Calculated properties

## Ca2Co2AgAuGe4 [C222]
PBEsol results
remark: not the ground state
bulk modulus K: 92 GPa

## UNCl [P4/nmm]
vdW-DF2 results
remark: doubtful
mean density of states in a window of roughly ±0.2 eV centred on EF: 1.167 states/eV per atom
spin polarization P close to the Fermi level: 100 %

## tetragonal In3BN2P2 [P-4m2, tetragonal]
r2SCAN results
mean atomic volume: 16.8 Å³ per atom

## orthorhombic Bi2Ag2SeSF4 [Amm2, orthorhombic]
r2SCAN results
CBM effective mass: 0.58 m_e